* Sr5As2P6 (C2/m): r2SCAN+rVV10 shear modulus G 33.9 GPa, Young's modulus E 82.9 GPa, Poisson's ratio 0.22, ρ 3.77 g/cm3, bulk modulus −V(∂P/∂V) 49.5 GPa, A_U 0.46
* Na2Ni2FeO6 (C2/m): r2SCAN+U shifted to the HSE06 gap refractive index at 11° from [001] at a wavelength of 589 nm 2.05, real part of the refractive index at 589 nm with the electric field 32° off the a axis 2.55, refractive index n_b at 589 nm 2.89
* InCd3 (Pm-3m), under biaxial strain of +2.4% in the (001) plane, other dimensions fixed: SevenNet-l3i5 (machine-learned potential) strain-induced change in total energy 5.534 meV per atom, average in-plane stress (tensile positive) 1.421 GPa
* HfNa2Ge2O7 (P-1): r2SCAN shifted to the HSE06 gap optical absorption edge at 1 μm⁻¹ (direct transitions only) 5.97 eV, calculated absorption onset energy minus bandgap 0.38 eV, optical absorption edge at 10 μm⁻¹ (direct transitions only) 6.60 eV, absorption coefficient at 589 nm from direct transitions 0.00 per μm, ideal PCE at 0.5 μm absorber thickness (direct transitions only) 0.0 %
* BiAlPAs (Cm): r²SCAN (remark: doubtful: the gap is so narrow that the bands may be inverted) electron effective mass m* 0.52 m0
* BiCoLa3 (I4/mcm): r2SCAN+rVV10 magnetic moment 0.00 μB per atom
* strontium nitride iodide (R-3m), holes: HSE06+SOC (remark: The holes are so heavy that they may hop rather than move in bands, which the calculation assumes) Seebeck coefficient at 600 K and a carrier concentration of 1e+18 cm⁻³ 891 μV/K, Seebeck coefficient at 600 K and a carrier concentration of 1e+19 cm⁻³ 693 μV/K, Seebeck coefficient at 600 K and a carrier concentration of 1e+20 cm⁻³ 494 μV/K, Seebeck coefficient at 600 K and a carrier concentration of 1e+21 cm⁻³ 296 μV/K
* Pb2(AsF6)(HF2)F2 (P-1): r2SCAN+rVV10 calculated direct gap E_g,dir with spin-orbit coupling included 5.09 eV
* Ac3CeO6 (R-3): r2SCAN+U Ac 5f electron count per atom (filled states) 0.4, band center ε_5f − E_VBM of occupied Ac states -4.05 eV, O 2p electron count per atom (filled states) 4.7, band center ε_2p − E_VBM of occupied O states -4.18 eV
* Y4SeS7 (P1): r2SCAN+D3(BJ)-ATM static ε_r 11.2
* CaZn5Te6 (P3m1): WC electron effective mass m* 0.09 m0
* baddeleyite-type NbNO, +1% equibiaxial strain in (010): r²SCAN lowest zone-center optical phonon frequency (negative if imaginary) 153.8 cm^-1, one-third of the trace of the high-frequency dielectric tensor 9.341, direction-averaged n(0) 3.056